| formula | theory | remark | thermal conductivity κ at 600 K [W/mK] |
|---|---|---|---|
| Ni–B metallic glass (64 at.% Ni and 36 at.% B) | r2SCAN meta-GGA | a learned potential made the glass; this method failed its lab check | 11.4 |
| Mo–Cu–Al metallic glass (61 at.% Mo, 23 at.% Cu and 16 at.% Al) | r2SCAN meta-GGA | a learned potential made the glass; some cells are partly ordered; this method failed its lab check | 11.1 |